First-principles data

When wurtz-kesterite Ag2S4SiZn (+3% biaxial strain parallel to (010)) is calculated with DFT-r2SCAN (remark: without LO-TO splitting), the top zone-centre optical mode is 508 cm⁻¹.